| Compound | Space group | Functional | Remark | Result |
|---|---|---|---|---|
| tetragonal Ag1 Cu1 Zr2 | P4/mmm, no. 123 | DFT (r2SCAN) | - | volume of the conventional unit cell (4 atoms) 73.32 Å³; volume per atom 18.33 Å³ |
| tetragonal Al1 Ga1 Se4 Sr1 | P4/nbm, no. 125 | SG4 | - | volume of the conventional unit cell (14 atoms) 361.6 Å³ |
| triclinic C₄H₁₆B₅NO₁₁ | P1, no. 1 | rVV10 | doubtful: the cell isn't fully relaxed | conventional cell volume (Z = 2) 688.0 Å³ |
| cubic lithium perrhenate | F-43m, no. 216 | DFT (r2SCAN) | - | cell volume V (Z = 4) 601.0 Å³; volume per atom 25.04 Å³ |
| CdHg3SeTe3 | Amm2 | DFT-LDA | - | cell volume (16 atoms) 517.5 Å³ |
| hexagonal vanadium monoselenide | P6₃/mmc, no. 194 | DFT (r2SCAN) | - | unit-cell volume (4 atoms) 73.68 Å³ |
| trigonal Hf1 Nb1 Se2 Te2 | P-3m1, no. 164 | r2SCAN+D3(BJ) | - | cell volume V 155.1 Å³; number of atoms in the cell 6 |
| cubic thallium cadmium sulfate | P2₁3, no. 198 | rVV10 | - | unit-cell volume (Z = 4) 1124 Å³ |
| trigonal O9 Ta2 V4 | P-3c1, no. 165 | r2SCANh | - | cell volume (30 atoms) 328.8 Å³ |
| tetragonal Ga3 U1 | P4/mmm, no. 123 | MACE-MPA-0 (machine-learned potential) | not the ground state | volume of the conventional unit cell (Z = 1) 78.78 Å³ |
| orthorhombic Mg3 Sc1 Zr3 | Cmcm, no. 63 | DFT (PBEsol) | - | conventional cell volume (28 atoms) 628.3 Å³; volume per atom 22.44 Å³ |
| ilmenite sodium antimonate | R-3, no. 148 | MACE-MPA-0 (machine-learned potential) | - | unit cell volume (hexagonal axes, 30 atoms) 400.8 Å³ |
| tetragonal Mg1 S1 Sb2 Zn3 | P4/mmm, no. 123 | DFT (PBE) | - | conventional cell volume (7 atoms) 173.1 Å³; volume per atom 24.73 Å³ |
| monoclinic Fe1 Nb1 Te3 | P2₁/m, no. 11 | r2SCAN+rVV10 | - | conventional cell volume (Z = 2) 267.9 Å³ |
| alpha-nickel monosulfide | P6₃/mmc, no. 194 | DFT-LDA | - | volume of the conventional unit cell (Z = 2) 49.61 Å³ |
| L12 TiCo₃ | - | PET-OMat-S (machine-learned potential) | - | volume of the unit cell 45.64 Å³; number of formula units Z 1 |